DFT results

When MnNiRb2Cl6 [P4/mmm, No. 123] (transition: Néel) is calculated with PBE force theorem, mean field, the MFA Néel temperature from force-theorem J_ij is 674 K. When Na2Si2O5 [Ccc2] is calculated with PBEsol, the net magnetization is 0.00 μB per atom. When Ti2HgN2Cl4 [P21/c, No. 14] is calculated with r2SCAN, the average volume per atom is 21.3 Å³/atom. When BaPtAl [P213] is calculated with r²SCAN, from the optical spectrum, the plasma frequency of the conduction electrons is 3.08 eV. We ran an optimally tuned hybrid (PBE-based) on cinnabar-type HgSe and found that its optimally tuned α_SR is 25.0 % and its spread of the Wannier function used for tuning is 3.60 Å². When Mo3Hf3GeAs2 [P-62m, No. 189] is calculated with r2SCAN, the average volume per atom is 16.9 Å³/atom. When YNiSb [F-43m] is calculated with r²SCAN+rVV10, the net magnetization is 0.00 μB per atom. When MnLiO [I4/mmm, No. 139] is calculated with PBE, the net magnetization is 0.00 μB per atom. We ran r²SCAN+rVV10 on NpCuCsTe3 [Cmcm, No. 63] and found that its density is 6.55 g/cc, its energy above the convex hull of competing phases is -40 meV per atom and its E_coh is 3.91 eV/atom. When InCdPd2 [Fm-3m, No. 225] is calculated with r2SCAN, the ΔH_f is -0.54 eV/atom. When ordered K2Te0.75Se0.25 [Pm-3m, No. 221] is calculated with PBEsol, the bulk modulus B is 15 GPa. We ran r²SCAN+rVV10 on Cs2Cu5Se4 [Cmcm] and found that its net magnetization is 0.00 μB per atom. When CoTe (P63/mmc) is measured, the density is 8.77 g/cm³ (B8). When CoTe [P63/mmc, No. 194] is calculated with r2SCAN, the density is 8.30 g/cc, the energy above the convex hull of competing phases is 86 meV per atom, the E_coh is 3.54 eV/atom and the electronic DOS g(E_F) is 0.31 per eV per atom. We ran LDA on ZnAgN [F-43m, No. 216] and found that its average DOS within approximately ±0.2 eV of the Fermi level is 0.229 states/eV per atom and its mean magnitude of the group velocity on the Fermi surface is 3.105 10⁵ m/s. When SnMgP [P4/nmm, No. 129] is calculated with r2SCAN, the average DOS within approximately ±0.2 eV of the Fermi level is 0.161 states/eV per atom. We ran r2SCAN on Al6Cu4ScSi2 [Immm, No. 71] and found that its ΔH_f is -0.16 eV/atom.